Calculations on Li on Mg's site in MgMoN2 (P63/mmc) (in the growth that favours it most) with r²SCAN with HSE06 band edges (remark: Its formation energy is below zero at every Fermi level, so either the crystal takes up this defect in bulk, or a competing phase that would limit it isn't listed) yield a ΔE_f(q = 0) with the Fermi energy at the VBM of -0.38 eV and a ΔE_f(q = -1) with the Fermi energy at the VBM of -0.36 eV.
Calculations on a vertical HfNBr/InSe heterostructure of monolayers with r²SCAN+rVV10 with HSE06 band edges (remark: this method failed a lab check: barrier for holes) yield an E_v(InSe) - E_v(HfNBr) of 0.576 eV.
Calculations on MnNi4Ge (C2/m) with r²SCAN yield a shortest Ni–Ge bond length of 2.49 Å and a shortest Mn–Ni bond length of 2.50 Å.
Calculations on GaAl5P5As (Cm) with r²SCAN+SOC yield a volume of 20.9 A^3/atom.
Calculations on Y2Ni5Ge3 (Cmc21) with r²SCAN yield an yttrium 4d occupation number per atom of 2.2, a centre of gravity of the occupied Y 4d states with respect to the Fermi energy of -2.61 eV, a nickel 3d occupation number per atom of 8.9, a centre of gravity of the occupied Ni 3d states with respect to the Fermi energy of -2.05 eV, a germanium 4s occupation number per atom of 1.4 and a centre of gravity of the occupied Ge 4s states with respect to the Fermi energy of -9.46 eV.
With r²SCAN, we obtain for Zn(IO3)2 (P21) a vibrational free energy F_vib at T = 50 K of 62 meV/atom, a vibrational free energy F_vib at T = 100 K of 59 meV/atom, a vibrational free energy F_vib at T = 200 K of 46 meV/atom, a vibrational free energy F_vib at T = 298 K of 25 meV/atom, a vibrational free energy F_vib at T = 600 K of -76 meV/atom and a vibrational free energy F_vib at T = 1000 K of -265 meV/atom.
With GGA-PBEsol, we obtain for ordered MgS0.25Te0.75 (Cm) (biaxially strained by -1% in the (001) plane) a volume of 30.0 A^3/atom.
Calculations on tetragonal spinel NiRh2O4 with r²SCAN+U (remark: has imaginary modes) yield a softest phonon mode frequency (negative if unstable) of -83 cm^-1 and a highest phonon frequency ω_max of 620 cm^-1.
With DD-RSH-CAM, we obtain for an O-site vacancy in Rb2PbO3 (Pnma) (Wyckoff 8d, x = 0.01, y = 0.12, z = 0.73) (remark: further charges may be stable) a (2+/+) charge transition level above the VBM of 2.59 eV, a (2+/+) charge transition level below the CBM of 1.66 eV, a (+/0) charge transition level above the VBM of 2.75 eV and a (+/0) charge transition level below the CBM of 1.50 eV.
With r²SCAN+rVV10, we obtain for the tetragonal AlInP2(112) [zincblende (110)]/tetragonal Ga2AsP(100) [zincblende (110)] interface, lattice match 3 an interface separation work (W_sep) of 2.04 J m-2, a distance between the closest film and substrate atoms of 2.34 Å and an interface dipole barrier of -0.12 eV.
With r²SCAN, we obtain for ThB4(110) (P4/mbm) (outermost layer B, subsurface 2 B) a work function φ of 4.33 eV.
With r²SCAN+rVV10, we obtain for AgIn3Sb2Te2 (P-4m2) (at 600 K) a 50% quantile of the κ_L-weighted phonon frequency distribution for a 100 nm grain size of 37 cm^-1 and a 90% quantile of the κ_L-weighted phonon frequency distribution for a 100 nm grain size of 78 cm^-1.
Calculations on Tl2ThBr6 (P21/c) with r²SCAN+rVV10 yield a hole effective mass at 4° from the normal to the ab plane of 1.1 mₑ, a m* of holes at 4° from the a-axis of 2.9 mₑ and a hole mass along the b-axis of 3.0 mₑ.
With HSE, we obtain for RbTlCa2F6 (Fm-3m) a calculated bandgap energy of 6.69 eV.
Calculations on La8Mg2In (C2/m) with r²SCAN yield a lanthanum 5d occupation number per atom of 2.4, a centre of gravity of the occupied La 5d states with respect to the Fermi energy of -0.96 eV, a lanthanum 4f occupation number per atom of 0.1, a centre of gravity of the occupied La 4f states with respect to the Fermi energy of -0.62 eV, an indium 5s occupation number per atom of 1.3 and a centre of gravity of the occupied In 5s states with respect to the Fermi energy of -5.31 eV.
With HSE03, we obtain for TaS2 (R-3m) (-3% axial strain along [11-20] at fixed cross-section) a density of states within about 0.2 eV of the Fermi energy of 0.413 states/eV per atom and a Fermi velocity averaged over the Fermi surface of 6.197 10⁵ m/s.